Calculated properties

monoclinic RuSe4 [C2/m], biaxial ε_∥ = +3%, (001) plane by rev-vdW-DF2 => calculated bandgap 0.0 eV
monoclinic CaCuO2 [C2/m], lattice parameters set to CaAuO2 values by HSEsol => calculated bandgap 1.2 eV; vs measured: unstrained CaCuO2 (P4/mmm): band gap = 1.5 eV
CdNi2AuN [P4/mmm] by hybrid DFT (HSE06) => calculated bandgap 0.0 eV
orthorhombic LaCuInGa2 [Imm2] by DFT-PBEsol => calculated bandgap 0.0 eV
Nb14MoRh [P4/mmm] by DFT (r2SCAN) => calculated bandgap 0.0 eV
MnSbSe2Br [Pnma] by r²SCAN+rVV10 => calculated bandgap 1.5 eV
trigonal BaInOsO6 [P312] by hybrid DFT (HSE06) => calculated bandgap 1.3 eV
orthorhombic Cd4MgHgSe4Te2 [Pmn21], SL with (m, n) = (2, 2) by DFT (r2SCAN) => calculated bandgap 0.8 eV
tetragonal Mn2Au3Al [P4mm] by DFT-PBEsol => calculated bandgap 0.0 eV
tetragonal Fe2AuPdNi4 [P4/mmm] by hybrid DFT (HSE06) => calculated bandgap 0.0 eV
tetragonal Fr3Ca2I2Cl5 [I4/mmm] by hybrid DFT (HSE06) => calculated bandgap 5.3 eV
monoclinic PdS2O7 (palladium(II) disulfate) [P21/c] by vdW-DF-cx => calculated bandgap 0.1 eV
monoclinic C13H18O2S5 [C2/c] by hybrid DFT (HSE06) => calculated bandgap 3.1 eV
orthorhombic Sc2PtSb [Amm2] by DFT (r2SCAN) => calculated bandgap 0.0 eV
SmAlO3 [Pnma] by PBE+D3 (remark: 4f levels left out) => calculated bandgap 4.8 eV
tetragonal CaCu8As4 [I4/m] by DFT (r2SCAN) => calculated bandgap 0.0 eV